| formula | symmetry | system | functional | remark | conductivity effective mass along a at 300 K [mₑ] | conductivity effective mass m*σ along c (T = 300 K) [mₑ] |
|---|---|---|---|---|---|---|
| CuBS2 | I-42d | holes | PBEsol on HSE06 bands+SOC | The power factor isn't converged with the carriers' mesh of wavevectors | 0.91 | 0.73 |
| chalcopyrite AlAgS2 | - | hole transport | PBEsol on HSE06 bands+SOC | At their thermal speed the carriers would travel less than 0.5 nm between collisions, so transport in bands, which the calculation assumes, doesn't hold | 1.7 | 2.9 |